Simulation summary

With DFT (r2SCAN), we obtain for LaNiAl [P2<sub>1</sub>/c] a 450 nm reflectance of 51 %, a 550 nm reflectance of 51 %, a 633 nm reflectance of 50 % and a 650 nm reflectance of 50 %. Calculations on BaMgPt [Pnma] with DFT (r2SCAN) yield a ρ × λ (worst axis) of 33.3 ×10⁻¹⁶ Ω m². With DFT (r2SCAN), we obtain for Sr<sub>2</sub>MgReO<sub>6</sub> [I4/m] an unscreened intraband plasma energy of 1.76 eV, a lowest plasmon frequency of 1.00 eV, an above-plasmon transparency window width of 2.10 eV, a solar absorptivity of the opaque material of 80 %, a T<sub>vis</sub> of a 10 nm film of 95 % and a width of the hyperbolic frequency range of 0.00 eV. Calculations on La<sub>2</sub>Ir<sub>4</sub>SnSi<sub>3</sub> [P-4m2] with DFT (r2SCAN) yield an average net Bader charge per La atom of 1.63 e, an average net Bader charge per Ir atom of -1.50 e, an average net Bader charge per Sn atom of 0.61 e and an average net Bader charge per Si atom of 0.71 e. With r²SCAN+rVV10, we obtain for LaBiS [P4/nmm] a formation energy from the elements of -1.73 eV per atom. With r²SCAN+rVV10, we obtain for the 3C-Ag (110)/monoclinic SrGa<sub>4</sub>O<sub>7</sub> (110) interface a minimum interfacial distance of 2.21 Å and a potential step due to the interface dipole of 0.10 eV. Calculations on AlBi2Hf6 [P-62m] with DFT (r2SCAN) yield a calculated band gap with SOC of 0.00 eV. With DFT (r2SCAN), we obtain for NbPd [P4/mmm] a mean atomic volume of 16.1 Å³/atom. With r²SCAN+D3(BJ)-ATM, we obtain for a 2D sheet of TiMoSe<sub>4</sub> [Cm] (layer count 3) a cleavage energy E<sub>cl</sub> of 0.35 J m⁻². Calculations on Ru<sub>2</sub>CoAl<sub>3</sub>(1 0 0) surface [P4/nmm] (slab thickness = 8.3 Å) with DFT-PBEsol yield a surface energy σ of 2.54 J m⁻². Calculations on InF3 [Im-3] with hybrid DFT (HSE06) yield a calculated electronic band gap of 6.38 eV. In the lab, InF3 (R-3c) shows a band gap of 8.2 eV. With DFT (r2SCAN), we obtain for the (101) surface of CaAg4 [I4/m] (ending in half a plane of Ca over Ag) a surface energy σ of 0.95 J m⁻².